Calculated properties

At the r2SCAN meta-GGA level, intermetallic RhPt$_{2}$Zn$_{3}$ (P4/mmm, no. 123) (remark: metallic, and in good metals electrons carry most of the heat) shows a Wiedemann–Franz electronic thermal conductivity at 300 K of 160 W/m·K, a bulk/shear modulus ratio of 4.06, a longitudinal sound velocity of 4.37 km/s, a shear-wave speed c$_{s}$ of 1.88 km/s, a Debye velocity of 2.13 km/s, a Debye temperature of 264 K and a minimum lattice thermal conductivity κ$_{min}$ of 0.79 W/m·K.

According to Boltzmann equation in r²SCAN+rVV10, LaSnO (lanthanum tin oxide) (P4/nmm, no. 129) (remark: without scattering by electrons; metallic, and in good metals electrons carry most of the heat; the lattice part leaves out scattering by electrons, so may be too high) has a charge-carrier thermal conductivity LσT at 300 K calculated with r²SCAN of 16.00 W/m·K, a max-to-min anisotropy ratio of the phonon thermal conductivity at 300 K from r²SCAN BTE calculations of 4.20, a lowest directional κ$_{L}$ at 300 K (r2SCAN, phonon BTE) of 1.00 W/m·K and an isotropic average of the lattice thermal conductivity tensor at 300 K (Boltzmann transport, r2SCAN meta-GGA) of 3.13 W/m·K.